HSE06 hybrid DFT run on AgBSe₂ (space group No. 12) finished: unit-cell volume = 331.3 Å³, number of formula units Z = 4
r2SCAN meta-GGA run on K₃Bi₄Te₈ (potassium bismuth telluride) (space group No. 166) finished: unit cell volume (hexagonal axes) = 1722 Å³, number of atoms in the cell = 45, volume per atom = 38.26 Å³
r2SCAN meta-GGA run on CsCoH₈ (cesium cobalt hydride) (space group No. 119) finished: cell volume V (20 atoms) = 257.4 Å³
r2SCAN+U run on NaBa₂Fe₃O₉ (sodium barium iron oxide) (space group No. 194) finished: conventional cell volume = 365.7 Å³, number of formula units Z = 2
HSE06 hybrid DFT run on BeBPS (space group Pmn21) finished: cell volume V = 103.5 Å³, number of atoms in the cell = 8
r2SCAN meta-GGA run on AlAsBi₃In₃ (space group No. 25) finished: unit cell volume = 271.9 Å³, number of atoms in the cell = 8
PET-OMat-S (machine-learned potential) run on Ag₂CsRb₃Te₄Tl₂ (space group No. 6) finished: unit cell volume = 488.8 Å³, number of formula units Z = 1, volume per atom = 40.73 Å³
r2SCAN meta-GGA run on Pt5Al2O4 (space group R-3m) finished: volume of the unit cell (hexagonal axes, 33 atoms) = 394.3 Å³, volume per atom = 11.95 Å³
SevenNet-l3i5 (machine-learned potential) run on AgAl₁₂Cu₄IrPt₂ (space group No. 8) finished: conventional cell volume = 632.8 Å³, number of formula units Z = 2
r2SCAN+D3(BJ) run on P₂S₇ (space group No. 2) finished: volume of the conventional unit cell = 426.8 Å³, number of formula units Z = 2
r2SCAN meta-GGA run on Al₃As₂InP₂ (space group No. 25) finished: unit cell volume = 183.3 Å³, number of atoms in the cell = 8, volume per atom = 22.91 Å³
r2SCAN meta-GGA run on SrIr5Ge3 (space group P4/nmm) finished: volume of the unit cell = 298.8 Å³, number of atoms in the cell = 18
DFT (PBEsol) run on wurtzite cadmium sulfide (space group No. 186) finished: conventional cell volume = 99.34 Å³, number of formula units Z = 2, volume per atom = 24.83 Å³
DFT (PBEsol) run on GeO₄Sn (space group No. 65) finished: unit cell volume = 129.5 Å³, number of formula units Z = 2
r2SCAN meta-GGA run on intermetallic CaMg₄Zn₂ (space group No. 65) finished: volume of the unit cell = 313.2 Å³, number of formula units Z = 2, volume per atom = 22.37 Å³
r2SCAN+rVV10 run on LaOSbZn (space group No. 129) finished: unit-cell volume = 168.7 Å³, number of formula units Z = 2, volume per atom = 21.09 Å³
DFT (PBE) run on Ge₂Si₂TaTi (space group No. 5) finished: cell volume = 184.2 Å³, number of formula units Z = 2, volume per atom = 15.35 Å³
WC run on MgAuZn2Se4 (space group I-42m) finished: volume of the conventional unit cell (16 atoms) = 382.6 Å³
DFT (PBEsol) run on beta-quartz silica finished: conventional cell volume = 123.7 Å³, number of formula units Z = 3, volume per atom = 13.74 Å³
HSE06 hybrid DFT run on NbMoAs2 (space group Pc) finished: unit cell volume (Z = 2) = 131.8 Å³
DFT (PBEsol) run on intermetallic Ni₃Cu₃Sn₂ (space group No. 25) finished: cell volume = 104.3 Å³, number of atoms in the cell = 8
SevenNet-0 (machine-learned potential) run on FePd (space group R-3m) finished: conventional cell volume (hexagonal axes) = 82.87 Å³, number of formula units Z = 3
PBE+U run on NdMn5Cu2O12 (space group Immm) finished: conventional cell volume = 420.0 Å³, number of formula units Z = 2
r2SCAN+rVV10 run on Rb₂K₃TlBr₆ (rubidium potassium thallium bromide) (space group No. 12) finished: unit cell volume = 883.0 Å³, number of formula units Z = 2
optPBE-vdW run on CrO₅P (space group No. 85) finished: volume of the conventional unit cell (Z = 2) = 163.5 Å³
r2SCAN meta-GGA run on Y₂RuO₅ (yttrium ruthenium oxide) (space group No. 194) finished: unit-cell volume (Z = 2) = 213.8 Å³
SevenNet-l3i5 (machine-learned potential) run on cinnabar-type cadmium telluride finished: unit cell volume = 194.0 Å³, number of formula units Z = 3
PET-MAD-S 1.6 (machine-learned potential) run on As₄Cd₂SiSn (space group No. 121) finished: cell volume = 418.4 Å³, number of formula units Z = 2, volume per atom = 26.15 Å³
r2SCAN+rVV10 run on Ge₂O₈Pb₂Th (space group No. 166) finished: volume of the conventional unit cell (hexagonal axes) = 546.4 Å³, number of formula units Z = 3
DFT (PBEsol) run on marcasite-type FeSe2 (space group Pnnm) finished: unit cell volume = 95.49 Å³, number of formula units Z = 2
HSE06 hybrid DFT run on TlCuTiTe₃ (thallium copper titanium telluride) (space group No. 11) finished: unit-cell volume = 332.6 Å³, number of formula units Z = 2
r2SCAN meta-GGA run on 15R-zinc sulfide finished: conventional cell volume (hexagonal axes, Z = 15) = 587.1 Å³